Calculated properties

CoRh3P4S4 (space group R3) / DFT-PBEsol / volume of the unit cell (hexagonal axes): 513.3 Å³ / number of atoms in the cell: 36
BaTaN3 (space group Cmcm) / BEEF-vdW / volume of the unit cell: 365.5 Å³ / number of formula units Z: 4
KTlSe2 (space group #140) / DFT-PBEsol / volume of the unit cell (Z = 4): 453.9 Å³
ScZrPt2GeAs (space group #11) / r2SCAN+D4 / volume of the unit cell: 203.6 Å³ / number of atoms in the cell: 12
Ag2Ni3Sn2 (space group #166) / vdW-DF3-opt2 / volume of the unit cell (hexagonal axes, Z = 3): 329.8 Å³
TaNb2AlCN3 (space group #25) / DFT-PBE / volume of the unit cell: 83.81 Å³ / number of atoms in the cell: 8
CaMgAgInSe4 (space group #82) / TPSSh / volume of the unit cell (16 atoms): 474.6 Å³
monoclinic zirconia / PET-MAD-S 1.6 (machine-learned potential) / volume of the unit cell (12 atoms): 141.7 Å³ / volume per atom: 11.81 Å³
Zr3Mn2GaN (space group Fd-3m) / DFT-r2SCAN / volume of the unit cell (Z = 16): 1809 Å³ / volume per atom: 16.15 Å³
FeTa3S6 (space group P6322) / DFT-PBE / volume of the unit cell (20 atoms): 333.4 Å³
Cu2CdGeS2Te2 (space group #40) / DFT-PBEsol / volume of the unit cell: 750.6 Å³ / number of formula units Z: 4
neodymium oxytungstate (space group #19) / r2SCAN+U / volume of the unit cell: 531.7 Å³ / number of formula units Z: 4
MgSnO (space group #47) / r2SCAN+rVV10 / volume of the unit cell: 1148 Å³ / number of atoms in the cell: 75
LiMgPt (space group #187) / DFT-r2SCAN / volume of the unit cell: 44.04 Å³ / number of formula units Z: 1
HfInTe2 (space group R-3m) / DFT-r2SCAN / volume of the unit cell (hexagonal axes): 403.8 Å³ / number of atoms in the cell: 12 / volume per atom: 33.65 Å³
YHfGe (space group P4/nmm) / optB88-vdW / volume of the unit cell (6 atoms): 137.9 Å³
Cu2Cr4Te3Se3 (space group #157) / r2SCAN+rVV10 / volume of the unit cell: 239.6 Å³ / number of atoms in the cell: 12
Cs3KAu2Bi2 (space group #6) / Hartree-Fock / volume of the unit cell: 397.1 Å³ / number of atoms in the cell: 8 / volume per atom: 49.64 Å³
BeAg2SnTe4 (space group #121) / MS0 / volume of the unit cell (Z = 2): 473.3 Å³
Sr2NiO2Cl2 (space group I4/mmm) / r2SCAN+U / volume of the unit cell: 249.1 Å³ / number of formula units Z: 2
Li2CdSnTeSe3 (space group #8) / DFT-PBEsol / volume of the unit cell: 431.4 Å³ / number of atoms in the cell: 16
Pt5Se3S (space group P1) / DFT-r2SCAN / volume of the unit cell: 329.4 Å³ / number of formula units Z: 2 / volume per atom: 18.30 Å³
MnPdNi2 (space group #12) / DFT-PBEsol / volume of the unit cell: 96.08 Å³ / number of formula units Z: 2 / volume per atom: 12.01 Å³
V3Fe2 (space group #123) / PET-OMat-S (machine-learned potential) / volume of the unit cell: 121.6 Å³ / number of atoms in the cell: 10